DFT results

Formula; Symmetry; Theory; Result
Co1 K2 N6 Na1 O12; #202; hybrid DFT (HSE06); calculated band gap 4.36 eV
LaPuH2I4; P-6m2; r²SCAN+rVV10 shifted to the HSE06 gap; "refractive index at long wavelengths 2.14; electronic permittivity 4.59; refractive index at 589 nm 2.22; birefringence at long wavelengths 0.042; birefringence at 589 nm 0.087; Abbe number 12"
Ag7 Cd1; #69; DFT (PBEsol); "density of states within about 0.2 eV of the Fermi level 0.264 states/eV per atom; shear modulus (Hill average) 33.10 GPa; Young's modulus (Hill average) 90.58 GPa; Poisson's ratio (Hill average) 0.368; longitudinal speed of sound in a polycrystal 3.866 km/s; transverse speed of sound in a polycrystal 1.766 km/s"
Al1 Co1 F5; #12; r²SCAN+U; "gap slope with pressure -10.8 meV/GPa; calculated gap slope with log volume 1.21 eV; calculated least direct gap slope with log volume 1.17 eV; log moment slope with log volume 0.03; hydrostatic bulk modulus 112 GPa"